Simulation summary

At the r2SCAN meta-GGA level, La2 O2 Te1 (space group #139) shows a total spin moment per formula unit of 0.00 μB.
At the r2SCAN meta-GGA level, Al1 Eu2 Zn7 (space group #115) (remark: another spin order may be lower) shows a total spin moment per formula unit of 14.11 μB.
At the DFT (PBE) level, Co3 Ga10 Sc2 (space group #127) shows a total spin moment per formula unit of 0.00 μB.
According to PBE+U, Cr2 O5 V1 (space group #2) has a total spin moment per formula unit of 7.00 μB.
At the r2SCAN+rVV10 level, InTaS4 (space group P1) shows a total spin moment per formula unit of 0.00 μB.
According to BEEF-vdW, Ba4 O10 Ru3 (space group #64) (remark: in its own antiferromagnetic order) has a total spin moment per formula unit of 0.00 μB.
At the r2SCAN meta-GGA level, Co1 Fe8 Rh6 Ru1 (space group #221) shows a total spin moment per formula unit of 36.08 μB.
At the r2SCAN meta-GGA level, F3 W1 (space group #167) shows a total spin moment per formula unit of 0.00 μB.